First-principles data

Within DFT-r2SCAN, Zr₅O₂N (C2/c, No. 15) is found to have a main component Vzz of the EFG tensor at O of -1.80 ×10²¹ V/m², an O-site field-gradient asymmetry parameter of 0.55, a magnitude of e²qQ/h at the O site of 1.11 MHz, a highest O NQR frequency of 0.317 MHz, a main component Vzz of the EFG tensor at N of -0.64 ×10²¹ V/m² and a N-site field-gradient asymmetry parameter of 0.62.

K3MoF7 (Cm) was studied in r2SCAN+U, where its formation energy relative to the convex hull equals 0.0 meV/atom and its mass per unit volume equals 3.02 g/cm3.

Within r2SCAN+SOC, holes in ZnMoN2 (P63/mmc) (remark: The undoped crystal's own electrons and holes change the coefficient by 10 μV/K or more up to 10¹⁹ per cm³ at 600 K and up to 10¹⁹ at 900 K, and the second set's often at heavier doping and lower temperature too. Those values, of which some even have their sign reversed, hang on the gap, and on giving electrons and holes the same relaxation time. r2SCAN usually makes a gap too narrow. HSE06 gives these bands a gap of 0.98 eV) is found to have a thermoelectric power (TEP) at 600 K with doping of 1e+18 per cubic centimetre of 105 uV/K, a thermoelectric power (TEP) at 600 K with doping of 1e+19 per cubic centimetre of 340 uV/K, a thermoelectric power (TEP) at 600 K with doping of 1e+20 per cubic centimetre of 173 uV/K and a thermoelectric power (TEP) at 600 K with doping of 1e+21 per cubic centimetre of 48 uV/K.

Within r2SCAN+rVV10 with HSE06 band edges, an As-for-Se substitution (As_Se) in SrTeSe₂ (Pm, No. 6) (Wyckoff position 2c at (-0.01, 0.25, 0.65), growth conditions giving the defect its lowest formation energy) is found to have an energy of formation for net charge 0 with the electron chemical potential at the VBM of 1.38 eV and an energy of formation for net charge -1 with the electron chemical potential at the VBM of 1.45 eV.

Within DFT-r2SCAN, K2PbCuF8 (P-1) is found to have an effective hole mass 14° away from the [1−10] direction of 24 m0 and an effective hole mass 14° away from the [01−1] direction of 35 m0.

Nb₃W₂Mo (Imma, No. 74) was studied in DFT-r2SCAN, where its minimum Nb–Mo interatomic distance equals 2.78 Å and its minimum Nb–W interatomic distance equals 2.79 Å.

The (101) face of Sc₅Si₄ (P4₁2₁2, No. 92) was studied in DFT-r2SCAN, where its surface energy γ equals 1.47 J m-2.

Within DFT-PBEsol, PbGeSeO₆ (P312, No. 149) (under uniaxial strain of -1.5% in the [0001] direction) is found to have a cell volume per atom of 12.7 Å^3/atom.

Al₄SiO₈ (C2/m, No. 12) was studied in DFT-r2SCAN, where its a-axis lattice thermal conductivity at 300 K (r2SCAN, phonon BTE) equals 17.11 W/mK, its phonon thermal conductivity along b at 300 K from r²SCAN Boltzmann transport calculations equals 41.43 W/mK, its lattice contribution to the c-axis thermal conductivity at 300 K from Boltzmann transport theory at the r2SCAN level equals 22.54 W/mK, its Λ50 at 300 K (phonon BTE, r2SCAN) equals 50.1 nm, its isotropic average of the lattice thermal conductivity tensor at 300 K without isotopic disorder (phonon Boltzmann equation, r2SCAN meta-GGA) equals 27.81 W/mK and its four-phonon (4ph) share of scattering among the phonons responsible for heat transport at 300 K from the Peierls–Boltzmann equation in r2SCAN equals 4.0 %.

K2WO3S (C2/m) was studied in DFT-r2SCAN, where its main component Vzz of the EFG tensor at W equals 9.32 ×10²¹ V/m², its W-site field-gradient asymmetry parameter equals 0.06, its main component Vzz of the EFG tensor at S equals 4.67 ×10²¹ V/m², its S-site field-gradient asymmetry parameter equals 0.17, its magnitude of e²qQ/h at the S site equals 7.83 MHz and its highest S NQR frequency equals 3.93 MHz.

Within DFT-r2SCAN, La₄Pd₅Pt₂ (P2/m, No. 10) is found to have a C46 of 3.4 GPa.

Within MS-B86bl, Pb₂CdSnTe₄ (P4/mmm, No. 123) (P4mm ordering, 57% unlike pairs) (remark: doubtful) is found to have a DOS near EF (about ±0.4 eV) of 0.169 states/eV per atom.

Within DFT-r2SCAN, NaVO₂ (C2/m, No. 12) is found to have a MFA critical temperature Tc of 364 K.

Within DFT-r2SCAN, Gd₃ScO (Pm-3m, No. 221) is found to have a free-carrier plasma frequency of 2.43 eV, a root-mean-square Fermi velocity of 2.31 ×10⁵ m/s and a ρλ of 21.1 ×10⁻¹⁶ Ω m².

Al3AsTe3 (Cm) was studied in HSE06+SOC, where its σ/τ at zero doping and T = 600 K equals 0.00017 ×10¹⁸ per Ω m s and its σ/τ at zero doping and T = 900 K equals 0.012 ×10¹⁸ per Ω m s.

ordered Zn₀.₇₅Cd₀.₂₅S₀.₅Se₀.₅ (Cm, No. 8) was studied in M06-SX (remark: doubtful: it includes the strain energy of another functional's geometry), where its alloy formation enthalpy from the Cm parent compounds Cd₂SSe and Zn₂SSe equals 9.340 meV/atom.

Pb₂IrF₈ (C2/m, No. 12) was studied in DFT-r2SCAN, where its avg. spin mag. moment per Ir (own + induced) equals 1 μB.

A vacancy on the Ti sublattice (V_Ti) in BaTi₄O₉ (Pmmn, No. 59) (Wyckoff 4e, x = 0.25, y = 0.54, z = 0.69) was studied in r2SCAN with HSE06 band edges, where its (+2/+1) level relative to the valence band maximum equals 0.51 eV, its (+2/+1) level's depth below the conduction band minimum equals 3.93 eV, its (+1/0) level relative to the valence band maximum equals 1.24 eV, its (+1/0) level's depth below the conduction band minimum equals 3.20 eV, its (0/-1) level relative to the valence band maximum equals 1.83 eV and its (0/-1) level's depth below the conduction band minimum equals 2.60 eV.

Within HSE06+BSE, RbC (P-62m, No. 189) (fixed CsC cell) is found to have a binding energy E_bind of the lowest momentum-direct exciton of 1.443 eV, a lowest dipole-allowed exciton energy of 3.604 eV and a n(589 nm) with excitonic effects of 1.815.

Within r2SCAN+rVV10 with HSE06 band edges, a H interstitial defect (Hᵢ) in YSbS₃ (P2₁/m, No. 11) is found to have a (+1/-1) level relative to the valence band maximum of 1.02 eV and a (+1/-1) level's depth below the conduction band minimum of 0.36 eV.

Within DFT-r2SCAN, Ca₆PtAg (Amm2, No. 38) is found to have a real dielectric function ε1(633 nm) of -9.2 and an imaginary part of the dielectric constant at a wavelength of 633 nm of 6.6.

Within r2SCAN+U, FeTa₂S₆ (P1, No. 1) is found to have an incompressibility of 29 GPa.

ordered Sn₀.₅Ge₀.₅ (P-6m2, No. 187) (under uniaxial strain of -2% in the [0001] direction) was studied in DFT-r2SCAN, where its DOS near EF (about ±0.2 eV) equals 0.033 states/eV per atom, its strain energy per atom equals 4.700 meV/atom and its stress along the uniaxial loading direction (positive for tension) equals -2.488 GPa.

Ti3NbNi12 (P4/mmm) was studied in DFT-r2SCAN, where its unscreened Drude plasma frequency ħω_p equals 2.61 eV, its minimum unscreened plasma energy over polarizations equals 1.99 eV, its first (lowest) plasmon energy equals 13.38 eV, its percentage of solar radiation absorbed by an opaque slab equals 37 %, its visible transmittance T_vis at a film thickness of 10 nm equals 9 % and its spectral extent of optical hyperbolicity equals 0.00 eV.

Within DFT-PBEsol, CoCuAl₂ (Imm2, No. 44) (remark: without LO-TO splitting) is found to have a highest optical phonon frequency at Γ of 401 cm⁻¹.

Sb2S3 (C2/m) was studied in r2SCAN+rVV10, where its formation energy relative to the convex hull equals 50 meV/atom, its energy of cohesion equals 3.23 eV atom⁻¹, its mass per unit volume equals 3.90 g/cm3 and its formation energy E_f calculated with spin–orbit coupling (SOC) equals -0.259 eV atom⁻¹. As measured, Sb2S3 (Pnma) has a cohesive energy of 3.12 eV per atom (heats of formation). As measured, Sb2S3 (amorphous) has a formation enthalpy of -35.2 kcal/mol (298 K, orange form). As measured, Sb2S3 (stibnite, Pnma) has a density of 4.56 g/cm³.

FeGe(BO₃)₂ (P-1, No. 2) was studied in r2SCAN+U, where its Fe phonon band center equals 198 cm⁻¹, its Ge phonon band center equals 281 cm⁻¹, its B phonon band center equals 904 cm⁻¹ and its O phonon band center equals 550 cm⁻¹.

Zr5N6 (C2/m) was studied in DFT-r2SCAN, where its C11 equals 411 GPa, its C12 equals 124 GPa, its C13 equals 120 GPa, its C22 equals 421 GPa, its C23 equals 123 GPa and its C33 equals 407 GPa.

The (10-10) face of Sc₃SiN₂ (P6₃/mmc, No. 194) was studied in DFT-PBEsol, where its surface energy γ equals 1.46 J m-2.

Cu₂O₃ (R-3c, No. 167) was studied in r2SCAN+U, where its max. AM spin splitting equals 0.39 eV, its mean altermagnetic spin-splitting energy ⟨ΔE⟩ equals 0.074 eV and its energy of the lowest non-altermagnetic order relative to the lowest altermagnetic order equals 20.0 meV per magnetic atom.

Sn2TeSe (R3m) was studied in r2SCAN+rVV10, where its shear modulus equals 11.4 GPa, its elastic modulus equals 29.7 GPa, its transverse contraction ratio equals 0.30, its mass per unit volume equals 5.90 g/cm3, its inverse volume compressibility equals 22.6 GPa and its universal elastic anisotropy (AU) equals 1.2.

Within DFT-r2SCAN, Pm₅Ag₃ (I4/mcm, No. 140) is found to have a shear modulus of 16 GPa and an elastic modulus of 44 GPa.